Simulation summary

AlAuPr in Pnma | DFT-r2SCAN | energy of the highest-frequency phonon mode: 33 meV
cinnabar-type mercuric oxide, holes | PBEsol on HSE06 bands + SOC | energy of the highest-frequency phonon mode: 76 meV
alpha-zirconium monosilicide | DFT-r2SCAN | energy of the highest-frequency phonon mode: 50 meV
Cu4NiLa in P-6m2 | DFT-r2SCAN | energy of the highest-frequency phonon mode: 33 meV
YMgAl in P-62m | DFT-r2SCAN | energy of the highest-frequency phonon mode: 41 meV
Au3Sc in Pmmn | DFT-r2SCAN | energy of the highest-frequency phonon mode: 27 meV
C15 LaNi2 in Fd-3m | DFT-r2SCAN | energy of the highest-frequency phonon mode: 27 meV
SnCa in Cmcm | DFT-r2SCAN | energy of the highest-frequency phonon mode: 23 meV
Sc2RuIn in P4/mmm | DFT-r2SCAN | energy of the highest-frequency phonon mode: 38 meV
wurtzite indium phosphide, electrons | PBEsol on HSE06 bands + SOC | energy of the highest-frequency phonon mode: 42 meV